crystal	symmetry	functional	remark	result
NbSeS	#186	r²SCAN+rVV10	-	volume of the conventional unit cell 125.3 Å³; number of atoms in the cell 6; volume per atom 20.88 Å³
Na3GaO3	#12	DFT (PBEsol)	-	cell volume (Z = 4) 379.7 Å³; volume per atom 13.56 Å³
RbGeCl3	#62	r2SCAN meta-GGA	-	unit cell volume 556.8 Å³; number of formula units Z 4
K2NaGaAs2	#72	rev-vdW-DF2	-	unit-cell volume (24 atoms) 654.5 Å³; volume per atom 27.27 Å³
EuMg11Si12O36	Pmm2	r2SCAN meta-GGA	-	unit cell volume 502.2 Å³; number of formula units Z 1
CsSnF3	#198	DFT (PBE)	-	conventional cell volume 568.0 Å³; number of formula units Z 4; volume per atom 28.40 Å³
HgIr2Se4	#10	r2SCAN meta-GGA	-	volume of the unit cell (Z = 1) 172.2 Å³
CoAs2O6	#162	r²SCAN+U+rVV10	-	cell volume V 88.47 Å³; number of atoms in the cell 9; volume per atom 9.830 Å³
V2PtPdGa2	#187	DFT (PBEsol)	not the ground state; doubtful	cell volume V (Z = 1) 84.23 Å³
CeB2	P6/mmm	r2SCAN meta-GGA	-	unit cell volume 37.02 Å³; number of atoms in the cell 3
VSn4S9Se	#156	PBE+D3(BJ)	-	cell volume 325.2 Å³; number of formula units Z 1; volume per atom 21.68 Å³
Ti2TaPt9	#123	r2SCAN meta-GGA	-	volume of the conventional unit cell 183.4 Å³; number of formula units Z 1
Rb3NaAuICl2	Pm	PBEsol+D3(BJ)	-	cell volume V (8 atoms) 268.2 Å³; volume per atom 33.53 Å³
Ba2CdS3	#164	r2SCAN meta-GGA	-	conventional cell volume (Z = 1) 169.1 Å³; volume per atom 28.18 Å³
YPd3Au4	#71	r2SCAN meta-GGA	-	unit-cell volume 278.4 Å³; number of atoms in the cell 16
LiRhAl2	Fm-3m	PET-OMat-S (machine-learned potential)	-	unit cell volume 219.3 Å³; number of atoms in the cell 16
Ga4B2As3Sb3	#156	N12	-	unit cell volume 267.8 Å³; number of atoms in the cell 12
HfFeNiSi2	#119	HSE06 hybrid DFT	-	unit cell volume (Z = 2) 132.0 Å³; volume per atom 13.20 Å³
GaO	P41212	DFT-LDA	-	conventional cell volume (Z = 8) 253.7 Å³; volume per atom 15.85 Å³
BaPdBiO6	P312	DFT (PBEsol)	-	unit cell volume (Z = 1) 144.4 Å³
Ag2InSn	Amm2	r2SCAN meta-GGA	-	conventional cell volume 172.8 Å³; number of atoms in the cell 8
LaRhTe	#186	r2SCAN meta-GGA	-	cell volume V 147.2 Å³; number of formula units Z 2; volume per atom 24.54 Å³
CdZn2O3	Cc	r2SCAN meta-GGA	-	unit-cell volume 314.5 Å³; number of atoms in the cell 24; volume per atom 13.10 Å³
BaFe2PAs	#107	HSE06 hybrid DFT	-	cell volume V 182.0 Å³; number of atoms in the cell 10
ScInW2O8	#164	DFT (PBEsol)	-	volume of the conventional unit cell 213.4 Å³; number of atoms in the cell 12
Ga4BNP4	#8	PET-MAD-S 1.6 (machine-learned potential)	-	conventional cell volume (Z = 2) 327.5 Å³; volume per atom 16.38 Å³
Cs2Pb2O3	#199	r²SCAN+rVV10	-	cell volume 730.0 Å³; number of atoms in the cell 28
Bi2AlGaO6	R3	DFT (PBEsol)	-	volume of the conventional unit cell (hexagonal axes) 345.5 Å³; number of formula units Z 3; volume per atom 11.52 Å³
SnGeSi	P3m1	DFT (PBE)	-	volume of the unit cell 159.5 Å³; number of formula units Z 2; volume per atom 26.58 Å³
TiAl3	P63/mmc	BEEF-vdW	-	unit cell volume 126.3 Å³; number of formula units Z 2
ZrSnSe4	#164	r²SCAN+D3(BJ)	-	cell volume V (Z = 1) 155.4 Å³
RuAl	#123	OFR2	-	unit cell volume 26.37 Å³; number of atoms in the cell 2